Calculated properties

- NaSbTe2 [P3m1, No. 156]: DFT-PBEsol volume of the conventional unit cell (4 atoms) 152.5 Å³
- InGa3N4 [Pmc21, No. 26]: DFT-r2SCAN volume of the conventional unit cell 197.6 Å³, number of formula units Z 2
- Sc4CSeS2 [I4/mmm]: DFT-HSE06 volume of the conventional unit cell 273.3 Å³, number of atoms in the cell 16
- ScInSiGeO7 [P1, No. 1]: DFT-PBE volume of the conventional unit cell 139.1 Å³, number of formula units Z 1, volume per atom 12.64 Å³
- TlFeUSe3 [Cmcm, No. 63]: r2SCAN+rVV10 volume of the conventional unit cell (24 atoms) 628.1 Å³
- double perovskite strontium aluminum tantalate: DFT-HSE06 volume of the conventional unit cell 471.7 Å³, number of formula units Z 4
- Ti4CoBi2 [I4/mcm, No. 140]: PET-OMat-S (machine-learned potential) volume of the conventional unit cell 547.5 Å³, number of atoms in the cell 28
- Cd3MnTe4 [R3m, No. 160]: DFT-HSE06 volume of the conventional unit cell (hexagonal axes, Z = 3) 833.6 Å³
- chalcopyrite AgAlS2 [I-42d]: DFT-PBEsol volume of the conventional unit cell 330.8 Å³, number of atoms in the cell 16
- Ca3GaAs3 [Pnma, No. 62]: DFT-r2SCAN volume of the conventional unit cell 685.7 Å³, number of formula units Z 4
- CrRh4Pt4 [I4/mmm, No. 139]: DFT-r2SCAN volume of the conventional unit cell (Z = 2) 257.8 Å³
- lead indium niobate (Pb2InNbO6) [Pmm2, No. 25]: rev-vdW-DF2 volume of the conventional unit cell 151.9 Å³, number of atoms in the cell 10
- Ca3Hg2 [P4/mbm]: DFT-r2SCAN volume of the conventional unit cell (10 atoms) 301.6 Å³
- Ca6NiSb2 [P-62m, No. 189]: DFT-PBEsol volume of the conventional unit cell (Z = 1) 257.3 Å³
- Ca3Pt2 [R-3, No. 148]: DFT-r2SCAN volume of the conventional unit cell (hexagonal axes, 45 atoms) 1125 Å³
- HfSe2 [P42/nmc]: r2SCAN+rVV10 volume of the conventional unit cell (6 atoms) 140.5 Å³
- TbNi2Ge2 [I4/mmm, No. 139]: DFT-r2SCAN volume of the conventional unit cell (10 atoms) 159.2 Å³, volume per atom 15.92 Å³
- MgCdSn2P4 [I-4, No. 82]: DFT-PBEsol volume of the conventional unit cell 398.8 Å³, number of formula units Z 2
- La2NiOsO6 [R-3, No. 148]: r2SCAN+U volume of the conventional unit cell (hexagonal axes) 369.6 Å³, number of formula units Z 3
- VOF [P41212]: DFT-r2SCAN volume of the conventional unit cell 130.8 Å³, number of atoms in the cell 12
- SrCaCu4O6 [P21/m, No. 11]: SevenNet-l3i5 (machine-learned potential) volume of the conventional unit cell 334.5 Å³, number of formula units Z 2, volume per atom 13.94 Å³
- Ga4PNSb2 [Pmm2]: DFT-PBEsol volume of the conventional unit cell 170.4 Å³, number of atoms in the cell 8
- pyrite-type nickel disulfide [Pa-3, No. 205]: revTPSS volume of the conventional unit cell (Z = 4) 176.9 Å³
- ScCu6Si2 [P4/mmm, No. 123]: DFT-r2SCAN volume of the conventional unit cell 118.7 Å³, number of atoms in the cell 9